formula & space group & experiment & method & result \\
\hline
Al$_2$AmSe$_4$ & No. 66 & - & r2SCAN+rVV10 & magnetisation 0.46 T \\
Fe$_{14}$CoIr & No. 65 & - & r2SCAN meta-GGA & magnetisation 2.46 T; spin polarisation at Fermi level -56 % \\
ZrCrAl$_6$ & No. 123 & - & r2SCAN meta-GGA & magnetisation 0.22 T; spin polarisation at Fermi level -29 % \\
K5Ti2S6 & C2/c & - & r2SCAN+rVV10 & magnetisation 0.030 T \\
MoPd$_{12}$In$_3$ & No. 123 & - & r2SCAN meta-GGA & magnetisation 0.033 T; spin polarisation at Fermi level 20 % \\
Cu$_3$Mo$_2$O$_8$(OH)$_2$ & No. 2 & - & r2SCAN+U & magnetisation 0.17 T \\
U$_2$O$_2$Te & No. 139 & - & r2SCAN meta-GGA & magnetisation 0.68 T; spin polarisation at Fermi level 100 % \\
CrCo$_2$Ir & No. 40 & - & r2SCAN meta-GGA & magnetisation 0.24 T; spin polarisation at Fermi level -40 % \\
Ni$_2$IrPt$_3$ & No. 65 & - & r2SCAN meta-GGA & magnetisation 0.38 T; spin polarisation at Fermi level -20 % \\
V$_6$AlP & No. 200 & - & r2SCAN meta-GGA & magnetisation 0.14 T; spin polarisation at Fermi level -38 % \\
EuCl$_2$·2H$_2$O & No. 15 & - & r2SCAN+rVV10 & magnetisation 0.70 T \\
CoPt & No. 12 & CoPt (L1_0, P4/mmm): saturation magnetisation 1.01 T & r2SCAN meta-GGA & magnetisation 1.07 T; spin polarisation at Fermi level -63 % \\
FeNi & No. 12 & FeNi (Fm-3m): saturation magnetisation 1.6 T (300 K, saturation flux density, quasi-static) & r2SCAN meta-GGA & magnetisation 1.84 T; spin polarisation at Fermi level -64 % \\
NaAg2CeBr6 & R3 & - & r2SCAN+U & magnetisation 0.038 T \\
GaCr$_3$VTe$_8$ & No. 160 & - & r2SCAN+rVV10 & magnetisation 0.33 T; spin polarisation at Fermi level 75 % \\
RbPuRuO$_6$ & No. 74 & - & r2SCAN meta-GGA & magnetisation 0.16 T \\
TiRh$_3$Al$_2$ & No. 65 & - & r2SCAN-L & magnetisation 0.00 T; size of the spin polarisation at Fermi level 0.00 % \\
TiNi$_{14}$Si & No. 123 & - & r2SCAN meta-GGA & magnetisation 0.46 T; spin polarisation at Fermi level -72 % \\
Rb$_6$Cu$_2$O$_5$ & No. 8 & - & r2SCAN meta-GGA & magnetisation 0.082 T \\
Eu$_2$ZnCoO$_2$Se$_2$ & No. 156 & - & r2SCAN meta-GGA & magnetisation 0.83 T; spin polarisation at Fermi level 100 % \\
K2Pd2UTe4 & C2/m & - & r2SCAN+rVV10 & magnetisation 0.011 T; spin polarisation at Fermi level 1 % \\
ThRb$_{2}$F$_{7}$ & #15 & - & r2SCAN meta-GGA & magnetisation 0.069 T \\
ULi$_{2}$KBr$_{6}$ & #15 & - & r2SCAN+U & magnetisation 0.096 T \\
Sc$_7$Au$_2$S$_2$ & No. 44 & - & r2SCAN meta-GGA & magnetisation 0.13 T; spin polarisation at Fermi level 31 % \\
Nb2Co3Ge & P63/mmc & - & r2SCAN meta-GGA & magnetisation 0.91 T; spin polarisation at Fermi level -17 % \\
Rb$_4$PbPa$_3$O$_{12}$ & No. 229 & - & r2SCAN meta-GGA & magnetisation 0.035 T; spin polarisation at Fermi level -77 % \\
CuMn$_2$O$_5$ & No. 15 & - & r2SCAN+U & magnetisation 0.75 T \\
La$_6$MnSn$_2$S$_{14}$ & No. 143 & - & r2SCAN meta-GGA & magnetisation 0.10 T \\
ScMgFe$_4$ & No. 216 & - & r2SCAN meta-GGA & magnetisation 1.18 T; spin polarisation at Fermi level -59 % \\
Sr$_2$MnPt$_3$Ge$_4$ & No. 115 & - & r2SCAN meta-GGA & magnetisation 0.21 T; spin polarisation at Fermi level 6 % \\
Na$_2$CaNpF$_8$ & No. 119 & - & r2SCAN+U & magnetisation 0.22 T \\
Rb2UNpN4 & P2/m & - & r2SCAN meta-GGA & magnetisation 0.24 T; spin polarisation at Fermi level 100 % \\